Calculated properties

With DFT-r2SCAN, we obtain for RuWVTa (No. 216) a K$_0$ of 264 GPa.

Calculations on KNd2CuS4 (potassium neodymium copper sulfide) (#63) with DFT-HSE06 yield a crystallographic density D$_x$ of 4.34 g cm⁻³ and a decomposition energy (negative if stable) of -13 meV atom⁻¹.

With r2SCAN+rVV10, we obtain for Ga$_2$BaGeSe$_6$ (No. 1) a C24 of 3.7 GPa, a C25 of 2.0 GPa, a C26 of -8.7 GPa, a C34 of -4.0 GPa, a C35 of 5.6 GPa and a C36 of 2.8 GPa.

With DFT-r2SCAN, we obtain for InGe$_2$NbO$_8$ (No. 119) a Fröhlich coupling constant α for electrons of 3.04, a stabilisation energy of the electron polaron of 221 meV, an electron-polaron mass m$_{pol}$ of 3.4 m_0 and a mean polar LO phonon energy of 70 meV.

With DFT-r2SCAN, we obtain for Ga$_2$In$_3$As$_3$Sb$_2$ (No. 44) (+1.5% uniaxial strain along [010]) a lattice parameter along the a axis of 4.321 angstrom, a lattice parameter b of 4.404 angstrom, a lattice parameter c of 30.32 angstrom, a crystallographic density D$_x$ of 5.480 g cm⁻³, an average distance from each atom to its closest neighbor of 2.621 angstrom and a minimum first-shell distance around Ga of 2.527 angstrom.

With r2SCAN+D3(BJ), we obtain for SbS (No. 164) (+0.5% biaxial strain in the (0001) plane) an ε$_⊥$ (normal to the (0001) plane) of -0.809 %.

With r2SCAN+rVV10, we obtain for Tl$_5$Br$_4$Cl (No. 71) an avg. Bader vol. (Tl) of 32.7 Å3, an avg. Bader vol. (Br) of 38.7 Å3 and an avg. Bader vol. (Cl) of 33.1 Å3.

Calculations on MoW$_2$Ta$_3$ (No. 65) with SevenNet-0 (machine-learned potential) yield a Voigt–Reuss–Hill shear modulus of 44.67 GPa, an E$_{VRH}$ of 126.3 GPa and a Hill-averaged Poisson ratio of 0.414.

With DFT-r2SCAN, we obtain for Sc$_4$AlC$_2$Bi (No. 187) a K$_0$ of 95 GPa.

Calculations on Y$_2$Sb$_2$O (No. 12) with r2SCAN+rVV10 yield an orbital-resolved DOS at E$_F$ for Y 4d (eV⁻¹ per Y atom) of 0.20, an orbital-resolved DOS at E$_F$ for Sb 5s (eV⁻¹ per Sb atom) of 0.016, an orbital-resolved DOS at E$_F$ for Sb 5p (eV⁻¹ per Sb atom) of 0.20 and an orbital-resolved DOS at E$_F$ for O 2p (eV⁻¹ per O atom) of 0.014.

With DFT-r2SCAN, we obtain for AgAs$_3$O$_8$ (No. 12) an electron density-of-states effective mass of 0.46 m_0, an effective density of states in the conduction band at 300 K of 7.9e+18 per cm³, a CB1–CB2 separation of 2.50 eV, a hole effective mass m$_p$* of 6.7 m_0, a m*$_{DOS}$,h of 13 m_0 and an effective density of states for holes at T = 300 K of 1.2e+21 per cm³.

Calculations on In$_2$AuAgO$_4$ (No. 187) with DFT-r2SCAN yield an orbital-resolved DOS at E$_F$ for Ag 4d (eV⁻¹ per Ag atom) of 0.002, an orbital-resolved DOS at E$_F$ for Au 5d (eV⁻¹ per Au atom) of 0.11, an orbital-resolved DOS at E$_F$ for In 5s (eV⁻¹ per In atom) of 0.002, an orbital-resolved DOS at E$_F$ for In 5p (eV⁻¹ per In atom) of 0.00 and an orbital-resolved DOS at E$_F$ for O 2p (eV⁻¹ per O atom) of 0.008.

Calculations on Zn$_2$NdPrSb$_2$O$_2$ (No. 99) with DFT-r2SCAN yield a m$_e$* (∥ ab) of 0.13 m_0 and an electron mass parallel to the c-axis of 2.1 m_0.

With DFT-HSE06, we obtain for Ga2Al5P4As3 (R3m) a computed direct gap E$_g$,dir of 2.592 eV.

Calculations on Zr on the La site (Zr$_\text{La}$) in Ni$_3$RuLa$_2$ (No. 166) (1 in 8) with DFT-PBEsol yield an average DOS within approximately ±0.4 eV of the Fermi level of 0.805 states/eV per atom.

Calculations on TiZrNi$_2$ (No. 12) (at 5 GPa) with DFT-r2SCAN yield a d$_{max}$ from Zr to its first coordination shell of 2.669 angstrom and a relative volume change of -3.047 %.

Calculations on Al$_3$SiCN$_3$ (No. 31) (temperature: 300) with DFT-HSE06 yield a BTE-predicted c-direction phonon thermal conductivity κ$_{ph}$ at 300 K in HSE06 of 182.99 W m⁻¹ K⁻¹.

Calculations on SnSi7 (P-4m2) (+2.4% biaxial strain in the (001) plane) with DFT-HSE06 yield a computed energy gap of 0.7 eV.

With r2SCAN+rVV10, we obtain for Sr$_3$Sb$_4$ (No. 43) a Pugh's ductility index (B/G) of 1.75, a longitudinal elastic wave velocity (v$_l$) of 3.42 km s⁻¹, a transverse sound velocity of 1.95 km s⁻¹, an average sound velocity of 2.17 km s⁻¹, a Debye temp. of 198 K and a minimum lattice thermal conductivity κ$_{min}$ of 0.38 W m⁻¹ K⁻¹.

Calculations on Cu$_6$La$_2$Ba (No. 191) with DFT-r2SCAN yield a principal EFG component V$_{zz}$ at the Ba site of 4.42 ×10²¹ V/m², a quadrupole asymmetry parameter for barium of 0.00, a magnitude of C$_Q$(Ba) of 25.2 MHz, a highest nuclear quadrupole resonance frequency of barium of 12.6 MHz, a principal EFG component V$_{zz}$ at the La site of -4.50 ×10²¹ V/m² and a quadrupole asymmetry parameter for lanthanum of 0.00.

Calculations on monoclinic VLiO$_3$ with DD-r2SCANH yield an energy by which the lowest direct gap exceeds the band gap with the DD-r2SCANH functional of 0.13 eV.

With DFT-r2SCAN, we obtain for Au$_2$SbAs (No. 166) a L* of 90, a colour parameter a* of 4, a b* value of 1 and a chroma C* of 4.

Calculations on ZrSiSe4 (P21/c) with r2SCAN+rVV10 yield a computed energy gap of 0.7 eV.

Calculations on ZnMgTeSe (No. 160) (temperature: 300, mass of: Mg, mass: 112.4) with Boltzmann equation in r2SCAN+rVV10, with Mg's mass set to 112.4 yield a coherence fraction κ$_C$/(κ$_P$ + κ$_C$) at 300 K from r2SCAN BTE calculations with one element's mass modified of 0.72 %, a relative weight of four-phonon processes in the scattering of heat-conducting phonons at 300 K after changing the mass of one atomic species (r2SCAN Boltzmann transport) of 14.1 %, a phonon mean free path at 50% cumulative lattice thermal conductivity at 300 K (BTE, r2SCAN, one element's mass changed) of 102.0 nm, a r2SCAN phonon thermal conductivity in the a direction at 300 K from Boltzmann transport theory with one element's mass artificially altered of 11.37 W m⁻¹ K⁻¹, a κ$_l$,b (300 K, BTE, r2SCAN, mass substitution on one element) of 11.37 W m⁻¹ K⁻¹ and a c-axis lattice thermal conductivity at 300 K from the Boltzmann transport equation in r2SCAN with the atomic mass of one element altered of 8.45 W m⁻¹ K⁻¹.